Crystal & Space group & Method & Volume of the unit cell [Å³] & Number of formula units Z \\
\hline
Ba2LaTaO6 & C2/m & WC & 319.2 & 2 \\